Calculated properties

formula; case; theory; acoustic phonons' share of the holes' resistance, to the nearest 5% [%]; holes' density-of-states mass on HSE06's bands [mₑ]
tetragonal BaO₂; carriers: holes; PBEsol, with HSE06's band energies; 15; 4.39